Simulation summary

compound & case & theory & remark & formation energy (against half a free O2 molecule) [eV] \\
\hline
polar orthorhombic HfO₂ & v_O⁰ (on the site with bonds of Hf 2.03, Hf 2.14, Hf 2.14 Å), neutral & r2SCAN & this method missed its lab check & 6.85 \\